According to r²SCAN+rVV10, Hg2Zn3O5 (P21) has a cell volume V (20 atoms) of 269.4 Å³.
At the DFT (PBEsol) level, WTiN2 (P-3m1) shows a cell volume V of 38.75 Å³ and a number of formula units Z of 1.
At the DFT (PBE) level, MnAgP (P-62m) (remark: not the ground state) shows a cell volume V (Z = 3) of 147.6 Å³.
According to SevenNet-0 (machine-learned potential), Al3GaO6 (R3) has a cell volume V (hexagonal axes, 30 atoms) of 271.9 Å³.
According to r2SCAN meta-GGA, K<sub>4</sub>Ag<sub>2</sub>InAlAs<sub>4</sub> (C2/m) has a cell volume V of 1260 Å³ and a number of formula units Z of 4.
At the r2SCAN meta-GGA level, Si<sub>2</sub>BAs (C222) shows a cell volume V of 389.5 Å³ and a number of atoms in the cell of 24.
According to r²SCAN+D3(BJ), AlB<sub>3</sub>N<sub>4</sub> (Pmm2) has a cell volume V (8 atoms) of 82.63 Å³ and a volume per atom of 10.33 Å³.
According to DFT (PBEsol), PbH<sub>2</sub> (Pnma) has a cell volume V (Z = 4) of 186.3 Å³.
According to r²SCAN+rVV10, Zr<sub>2</sub>WO<sub>7</sub> (P1) has a cell volume V of 243.6 Å³ and a number of atoms in the cell of 20.
At the PET-OMat-S (machine-learned potential) level, Y<sub>8</sub>C<sub>2</sub>BiAs<sub>3</sub> (Amm2) shows a cell volume V of 678.6 Å³ and a number of formula units Z of 2.
At the PET-OMat-S+D3(BJ) (machine-learned potential) level, Y2VAsO8 (I-4m2) shows a cell volume V (Z = 2) of 321.3 Å³.
At the r2SCAN meta-GGA level, URuAl (P-62m) shows a cell volume V (9 atoms) of 165.6 Å³.
According to r²SCAN+rVV10, Hg<sub>2</sub>CdSe<sub>3</sub> (Cc) has a cell volume V (24 atoms) of 691.7 Å³.
At the r²SCAN+rVV10 level, Pb<sub>2</sub>Ti<sub>7</sub>SnO<sub>20</sub> (P2/c) shows a cell volume V of 653.4 Å³ and a number of formula units Z of 2.
According to MACE-MPA-0 (machine-learned potential), ZrSi<sub>2</sub>O<sub>6</sub> (C222) has a cell volume V (Z = 2) of 314.9 Å³.
At the MS2 level, MoI<sub>2</sub> (Cmce) shows a cell volume V (72 atoms) of 2735 Å³.